Compound, Symmetry, Case, Functional, Remark, Formation energy with Fermi level in mid gap [eV]
α-Ge3N4, -, "H interstitial (H_i), at the chemical potential limit most favorable to the defect", r2SCAN with HSE06 band edges, -, 0.71
CaAl2SiO6, Cc, "F on O's site, site 4a at 0.37 0.22 0.08, in the growth that favours it most", r2SCAN with HSE06 band edges, -, -0.37
2H-SnS2, -, "Nb on the Sn site (NbSn), at the chemical potential limit most favorable to the defect", r2SCAN+rVV10 with HSE06 band edges, -, 0.86
SnZnCuAgSe4, I-4, "Sn-site vacancy (VSn), at the chemical potential limit most favorable to the defect", r2SCAN+rVV10 with HSE06 band edges, further charges may be stable, 2.73
β-Si3N4, P63/m, "C on N's site, site 2c at 1/3 2/3 0.25, in the growth that favours it most", r2SCAN with HSE06 band edges, -, 1.53
scheelite VLuO4, -, "Mg on the Lu site (Mg_Lu), at the chemical potential limit most favorable to the defect", r2SCAN with HSE06 band edges, -, 1.14
Ag2GeO3, P212121, "As on the Ge site (AsGe), chemical potentials set by the host's decomposition products", r2SCAN with HSE06 band edges, -, 0.50
PrOBr, P4/nmm, "Pr-site vacancy (VPr), at the chemical potential limit most favorable to the defect", r2SCAN+rVV10 with HSE06 band edges, -, 1.85